Simulation summary

Formula & Space group & Functional & Result \\
\hline
Sr4ZnCdPb4O2S12 & P-4 & MACE-MPA-0 (machine-learned potential) & unit cell volume 640.7 Å³; number of atoms in the cell 24 \\
GaSb3As4 & P-3m1 & MS-B86bl & unit cell volume (Z = 1) 186.3 Å³; volume per atom 23.28 Å³ \\
CdGe2Sn3Se6 & C2/m & GGA-PBEsol & unit cell volume (24 atoms) 579.0 Å³ \\
KScRu2O6 & P4/mmm & MACE-MPA-0 (machine-learned potential) & unit cell volume 121.0 Å³; number of formula units Z 1 \\